DFT results

Calculations on Pd5AgS in P4/mmm with PET-OMat-S (machine-learned potential) yield a polycrystalline shear modulus in the Voigt-Reuss-Hill approximation of 36.51 GPa, an E_VRH of 100.7 GPa, a C11 of 178.6 GPa, a C12 of 128.7 GPa, a C13 of 107.4 GPa and a C33 of 200.5 GPa.
Calculations on tetragonal SrCu2Se4 in I4_1/a, #88 (+3.6% biaxial strain in (001), no Poisson relaxation) with r2SCAN yield a ⟨dNN⟩ of 2.495 Å, a shortest bond length from Se to its first coordination sphere of 2.368 Å and a longest Se–neighbour distance in the first coordination sphere of 2.456 Å.
With r2SCAN+rVV10, we obtain for C15H16N2O4 in P-1 a me* (DOS) of 4.2 m_e, a conduction band effective density of states Nc at 300 K of 2.2e+20 cm^-3, an energy difference between the first and second conduction bands of 0.03 eV, a mh of 6.0 m_e, a m*_DOS,h of 6.3 m_e and an effective density of states at the valence band edge at 300 K of 4e+20 cm^-3.
Calculations on BiOF(001) (P4/nmm)/TiCoSb(100) (F-43m) with r2SCAN+rVV10 with HSE06 band edges yield a valence band discontinuity ΔEv (positive if higher in BiOF) of -2.94 eV.
With PBEsol, we obtain for the (0001) surface of HgBi2 in P-3m1 a surface energy σ of 0.4 J/m2.
With MACE-MPA-0 (machine-learned potential), we obtain for trigonal CsPtO6I in P312, #149 a ΔEf of -0.9 eV/atom.
With r2SCAN+rVV10, we obtain for orthorhombic Cu2ZnSnTe2Se2 in Fmm2, #42 (T/K = 300) a phonon thermal conductivity along the a axis of 7.3 W/m·K, a lattice thermal conductivity along the b axis of 7.3 W/m·K and a LTC along the c-axis of 6.0 W/m·K.
With DD-r2SCANH with spin-orbit coupling, we obtain for triclinic CeHf3O8 in P1, #1 a calculated band-gap energy of 3.9 eV.
Calculations on monoclinic TlIn(SeO4)2 in C2/m, #12 with r2SCAN yield a ΔEf of -1.0 eV/atom.
Calculations on cubic Sc4RhAg in F-43m, #216 with r2SCAN yield a calculated band-gap energy of 0.0 eV.
Calculations on neutral Cu_Ga (4-fold site) in triclinic Ca3Cu8Ga3 in P-1, #2 (28 atoms per supercell, pure elements as reference) with HSE06 (remark: doubtful: it includes the strain energy of another functional's geometry) yield a defect formation energy of 0.6 eV.
With vdW-DF-C09, we obtain for monoclinic HfSe2Br2 in C2/m, #12 a CBM effective mass of 0.39 m_e.
Calculations on triclinic OsBr3Cl2 in P-1, #2 with HSE06 yield a calculated band-gap energy of 1.5 eV.
With HSE06, we obtain for trigonal ZnO in P3m1, #156 (+2.4% biaxial strain in (0001), no Poisson relaxation) a wavenumber of the lowest-lying optical phonon at the Brillouin zone centre (negative if imaginary) of 63.84 1/cm.
Calculations on Si_As in triclinic Cu3As2O8 in P-1, #2 (1 in every 4 substituted) with HSE06 (remark: not the ground state) yield a calculated occupied-unoccupied gap of 1.724 eV, a total spin moment per cell of 5 μ_B and a maximum local spin moment of 0.785 μ_B.
With HSE06, we obtain for triclinic GaAl5GeBN8 in P1, #1 (close dopant pair) (remark: doubtful: it includes the strain energy of another functional's geometry) a defect–defect interaction energy (negative if attractive) of -1.250 eV.
With HSE06, we obtain for rhombohedral MgZr(SO4)3 in R3c, #161 a calculated minimum direct energy gap of 5.96 eV and a calculated band gap including spin-orbit coupling of 5.95 eV.
With r2SCAN, we obtain for TiNi12Ge3 in P4/mmm a stiffness matrix element C11 of 300 GPa, a stiffness matrix element C12 of 170 GPa, a stiffness matrix element C13 of 174 GPa, a stiffness matrix element C33 of 295 GPa, a stiffness matrix element C44 of 126 GPa and a stiffness matrix element C66 of 124 GPa.
Calculations on Al_Cu in chalcopyrite CuAlTe2 with r2SCAN+rVV10 with HSE06 band edges (remark: further charges may be stable) yield a (2+/0) transition level above the valence band of 1.11 eV, a (2+/0) transition level below the conduction band of 1.15 eV, a (0/4-) transition level above the valence band of 2.22 eV and a (0/4-) transition level below the conduction band of 0.04 eV.
With r2SCAN, we obtain for GdRu2B2 in Fddd a Gd magnetic moment of 7.01 μ_B and a Ru magnetic moment of -0.05 μ_B.
Calculations on triclinic Ag2BiS3 (-111) in P-1, #2 (AgBi termination above 2 S) with r2SCAN yield a workfunction of 4.6 eV.
With r2SCAN+U, we obtain for trigonal MnInPaO6 in P312, #149 a me* (DOS) of 9.9 m_e, a conduction band effective density of states Nc at 300 K of 7.9e+20 cm^-3, a separation between the lowest conduction band and the next one of the same spin of 0.01 eV, a mh of 2.6 m_e, a m*_DOS,h of 6.5 m_e and an effective density of states at the valence band edge at 300 K of 4.1e+20 cm^-3.
With r2SCAN+rVV10, we obtain for CuZn(110) on a rock salt-type TiN(001) substrate an interface separation energy of 1.64 J/m2, a work of adhesion (lesser of the work of separation and twice the metal surface energy) of 1.64 J/m2, a wetting angle θ of 89 deg and an equilibrium interface separation deq of 2.57 Å.
With r2SCAN, we obtain for orthorhombic RbAuH2I4 in I222, #23 (in the unit cell of RbAgH2I4) a calculated lowest direct band-gap energy E_dir of 2.668 eV.
With r2SCAN+rVV10, we obtain for orthorhombic KNaSe in Pnma, #62 an electric field gradient Vzz at K of 1.14 ×10²¹ V/m², a η of the EFG at K of 0.16, a magnitude of CQ(K) of 1.66 MHz, a max. NQR freq. (K) of 0.835 MHz, an electric field gradient Vzz at Na of 0.23 ×10²¹ V/m² and a η of the EFG at Na of 0.04.
Calculations on tetragonal TmCu4Al8 in I4/mmm, #139 with r2SCAN yield an interband imaginary permittivity ε″ at 3 eV of 21 and an interband imaginary permittivity ε″ at 5 eV of 6.3.
Calculations on cubic ZnSc2S4 in Fd-3m, #227 with r2SCAN yield an ε∞ of 6.79, an ionic part of the relative permittivity of 8.59, a refractive index of 2.61, a Δn of 0.000, a sub-bandgap reflectance of 0.198 and an electronic polarizability of 22.7 Å³ per formula unit.
With r2SCAN, we obtain for orthorhombic Sr2SnS5 in P2_12_12, #18 a mh* along b of 2.8 m_e, a hole effective mass along [001] of 3.9 m_e and a hole effective mass along the a axis of 6.2 m_e.
With r2SCAN+U+rVV10, we obtain for trigonal NiFe2I6Br2 in P-3, #147 a hull distance of 151 meV per atom, a density of 4.43 g/cm^3 and a formation energy per atom including spin-orbit coupling of -0.263 eV/atom.
Calculations on tetragonal Ti2CrCo (110) in P4/mmm, #123 (6.3 Å thick layer) with PBEsol+DMFT yield a largest local d moment surviving at long times in the paramagnet of 3.000 μ_B and a max. d-shell μ_inst of 3.374 μ_B.
With LDA+U, we obtain for trigonal Sr2MnZnO2SeS in P3m1, #156 (SL with (m, n) = (1, 1)) a directionally averaged hole effective mass (harmonic mean) of 0.573 m_e and a maximum local spin moment of 4.371 μ_B.
Calculations on MnFe in P4/mmm with r2SCAN yield a density of states at the Fermi energy of 0.42 per eV per atom.